First-principles data

Q: What does r2SCAN+rVV10 give for AlHgNaCl6 [C2, no. 5]?
A: The convex hull distance ΔE_hull is 60 meV/atom, the atomization energy per atom is 3.04 eV/atom, the crystallographic density Dx is 2.99 g/cc and the formation energy with SOC is -1.543 eV/atom.

Q: What does HSE06 with spin–orbit coupling give for In2Se3 [Cc, no. 9]?
A: The Seebeck coefficient S (undoped, DOS scattering, 900 K) is -796 μV K⁻¹.

Q: What does r²SCAN give for V2EuBa2O8 [R-3m, no. 166]?
A: The me* is 2.10 m_e.

Task: estimate the r2SCAN+U+rVV10 result for C3H8CoN2O6 [P212121, no. 19].
Answer: antiferromagnetic transition temperature 18 K, magnetic transition temperature (MFA) 25 K, Weiss temperature -25 K, energy span of the magnon dispersion 4.3 meV and maximum spin-wave velocity 2.3 km s⁻¹

Q: What does r²SCAN give for LuKTe4 [P4/nbm, no. 125]?
A: The ΔHf is -1.0 eV/atom.

Task: estimate the r²SCAN result for Sn5CoLi2 [I212121, no. 24].
Answer: volume per atom 23 Å³ per atom

Q: What does PBEsol+DMFT give for Nb2Co2GaAs [I-42d] (on the lattice of Nb2Co2GaSb)?
A: The largest local d moment surviving at long times in the paramagnet is 0.043 Bohr magnetons and the largest equal-time local magnetic moment of any d shell is 1.724 Bohr magnetons.

Task: estimate the r²SCAN result for RhRuTiHf [F-43m, no. 216].
Answer: number of 4d electrons per rhodium atom in filled states 8.3 and occupied Rh 4d band center relative to the Fermi level -3.69 eV

Q: What does HSE06 give for Al incorporated on the Zr sublattice (AlZr) in monoclinic ZrO2 [P21/c, no. 14]?
A: The μ_spin(q = 0) is 1 Bohr magnetons and the μ_spin(q = -1) is 0 Bohr magnetons.

Task: estimate the r2SCAN+rVV10 result for Ca-terminated CaSnO3(010) with a Ru(0001) overlayer (remark: this method failed a lab check: a work of adhesion's change between two substrates).
Answer: work of separation (WoS) 1.21 J/m^2, Wad (capped at 2γ_metal) 1.21 J/m^2 and Young–Dupré contact angle 129 degrees

Task: estimate the r2SCAN+U result for NiInO3 [Pnma] (remark: has imaginary modes; may be too low, without LO-TO splitting).
Answer: ω_max 613 cm-1

Q: What does r2SCAN+rVV10 with HSE06 band edges give for Br on Te's site in Te [R-3] (in the growth that favours it most) (remark: further charges may be stable)?
A: The defect formation energy at the valence band maximum (q = +1) is 0.67 eV and the defect formation energy at the valence band maximum (q = -1) is 1.55 eV.